DFT results

## Ba<sub>3</sub>FeBi<sub>2</sub>O<sub>9</sub> (space group P-3m1)
MGGAC results
remark: other calculations of this phase find no net moment
net moment: 4.51 μB/formula unit

## B2 NiMn
DFT (LDA) results
net moment: 4.11 μB/formula unit

## CoAgGe (space group P2<sub>1</sub>/m)
DFT (r2SCAN) results
net moment: 0.00 μB/formula unit

## K<sub>3</sub>Na<sub>2</sub>PuO<sub>6</sub> (space group C2/m)
DFT (r2SCAN) results
net moment: 1.00 μB/formula unit

## FePt4Co2Ni (space group P-4m2)
DFT (PBE) results
remark: another spin order may be lower
net moment: 8.36 μB/formula unit

## VTi5Al2 (space group R-3m)
BEEF-vdW results
remark: another spin order may be lower
net moment: 3.17 μB/formula unit

## Mg2ZrAu (space group P42/mmc)
DFT (r2SCAN) results
remark: the magnetic order is undecided
net moment: 0.10 μB/formula unit

## O2-lithium cobalt oxide
DFT (r2SCAN) results
net moment: 0.00 μB/formula unit

## HoRh (space group Pm-3m)
revPBE+D3 results
remark: 4f moments left out
net moment: 0.00 μB/formula unit

## YCoMnO5 (space group P-1)
r2SCAN+U results
remark: the magnetic order is undecided
net moment: 3.00 μB/formula unit

## lithium vanadyl arsenate (space group Pnma)
r2SCAN+U results
net moment: 0.00 μB/formula unit

## MoO(OH) (space group P2<sub>1</sub>/m)
r2SCAN+U results
net moment: 0.00 μB/formula unit

## Cu<sub>3</sub>FeSe<sub>4</sub> (space group P-43m)
DFT (r2SCAN) results
net moment: 3.00 μB/formula unit

## NaTaSe2 (space group P63/mmc)
r2SCAN+rVV10 results
net moment: 0.00 μB/formula unit

## LiHg2InS4 (space group I-4)
r2SCAN+rVV10 results
net moment: 0.00 μB/formula unit

## Sb<sub>5</sub>O<sub>6</sub>Cl<sub>3</sub> (space group R-3)
hybrid DFT (HSE06) results
net moment: 0.00 μB/formula unit